First-principles data

With r²SCAN, we obtain for tetragonal Ga6PtLa [P4/mmm] an occupation n_4s per Ga atom of 1.0, a Ga 4s-band center vs. EF (occupied states) of -6.92 eV, an occupation n_4p per Ga atom of 2.1 and a Ga 4p-band center vs. EF (occupied states) of -3.71 eV. With r2SCAN+rVV10, we obtain for Tl2SmDyS4 [P2/m] an occupation n_6s per Tl atom of 1.9, a centre of gravity of the occupied Tl 6s states with respect to the top of the valence band of -4.57 eV, an occupation n_6p per Tl atom of 0.9, an occupation n_5d per Sm atom of 1.8, an occupation n_5d per Dy atom of 1.8 and an occupation n_3p per S atom of 4.7. Calculations on Sc2NiAu [P4/mmm] with r²SCAN yield an occupation n_3d per Sc atom of 1.9, a Sc 3d-band center vs. EF (occupied states) of -2.23 eV, an occupation n_3d per Ni atom of 8.9, a Ni 3d-band center vs. EF (occupied states) of -2.04 eV, an occupation n_5d per Au atom of 9.6 and an Au 5d-band center vs. EF (occupied states) of -5.31 eV. With r²SCAN, we obtain for monoclinic Nb3LaO9 [C2] an occupation n_2p per O atom of 4.8 and a centre of gravity of the occupied O 2p states with respect to the top of the valence band of -2.34 eV. With r²SCAN, we obtain for Ti4CuSnN2 [P-6m2] an occupation n_5p per Sn atom of 2.8, a Sn 5p-band center vs. EF (occupied states) of -4.30 eV, an occupation n_2p per N atom of 4.1 and a N 2p-band center vs. EF (occupied states) of -5.63 eV. Calculations on tetragonal Ga5RhRu4 [P4/mmm] with r²SCAN yield an occupation n_4d per Ru atom of 7.5, a Ru 4d-band center vs. EF (occupied states) of -2.08 eV, an occupation n_4d per Rh atom of 8.4, a Rh 4d-band center vs. EF (occupied states) of -2.67 eV, an occupation n_4s per Ga atom of 0.9 and a Ga 4s-band center vs. EF (occupied states) of -7.58 eV. With r²SCAN, we obtain for ZrP2 [Pnma] an occupation n_4d per Zr atom of 3.1, a Zr 4d-band center vs. EF (occupied states) of -3.71 eV, an occupation n_3p per P atom of 3.5 and a P 3p-band center vs. EF (occupied states) of -4.03 eV. Calculations on monoclinic Pu2AcRb3Te6 [C2/m] with r2SCAN+rVV10 yield an occupation n_4p per Rb atom of 6.0, a centre of gravity of the occupied Rb 4p states with respect to the top of the valence band of -11.45 eV, an occupation n_6d per Ac atom of 1.8, an occupation n_5f per Ac atom of 0.4, a centre of gravity of the occupied Ac 5f states with respect to the top of the valence band of -2.75 eV and an occupation n_6d per Pu atom of 2.0. Calculations on Zr3Te4 [P63/m] with r2SCAN+rVV10 yield an occupation n_4d per Zr atom of 3.2, a Zr 4d-band center vs. EF (occupied states) of -2.55 eV, an occupation n_5s per Te atom of 1.7, a Te 5s-band center vs. EF (occupied states) of -11.91 eV, an occupation n_5p per Te atom of 4.3 and a Te 5p-band center vs. EF (occupied states) of -3.60 eV. Calculations on monoclinic Mo2YBa3O9 [Cm] with r2SCAN+U yield an occupation n_2p per O atom of 5.0 and a centre of gravity of the occupied O 2p states with respect to the top of the valence band of -3.55 eV. Calculations on Mg8RhAu2 [C2/m] with r²SCAN yield an occupation n_4d per Rh atom of 9.1, a Rh 4d-band center vs. EF (occupied states) of -2.13 eV, an occupation n_5d per Au atom of 9.8 and an Au 5d-band center vs. EF (occupied states) of -5.25 eV. With r2SCAN+rVV10, we obtain for BiInBr4 [C2/c] an occupation n_6s per Bi atom of 2.0, a centre of gravity of the occupied Bi 6s states with respect to the top of the valence band of -10.28 eV, an occupation n_6p per Bi atom of 2.0, an occupation n_5s per In atom of 1.9, a centre of gravity of the occupied In 5s states with respect to the top of the valence band of -2.31 eV and an occupation n_5p per In atom of 0.9.